Calculated properties

NpIrPtGaSi in Cmme; r2SCAN; total magnetic moment per atom 0.00 μ_B/atom
YSeF in Pmmn; r²SCAN+D4; formation energy from the elements -3.08 eV atom⁻¹
Ti2CuIn in I4/mmm; LDA; computed energy band gap 0.00 eV
BaBiPo3 in P21/m, no spin; r²SCAN+rVV10; volume per atom 38.7 Å³ per atom
CsCuF4 in P-62m; r2SCAN; site magnetic moment (max.) 1.13 Bohr magnetons; saturation magnetic polarisation Js 0.00 T; magnetic energy difference ΔE = E_other − EFM (lowest-energy other order) -214 meV per magnetic atom
rock-salt AgCl in Fm-3m; HSE06@PBE; computed energy band gap 2.35 eV [experiment: band gap = 3.25 eV]
Ge3Si2O(PO4)6 in P-31c; r2SCAN; ρ 3.14 g/cm³; formation energy with respect to competing phases 0 meV atom⁻¹; cohesive energy of the solid 5.45 eV atom⁻¹
CuI:Li (N_Li = 10^19 cm⁻³, T_growth = 150 °C, anion share = 0.85); HSE (33% exact exchange) with PBEsol spin-orbit shift; acceptor level above the valence band maximum 0.150 eV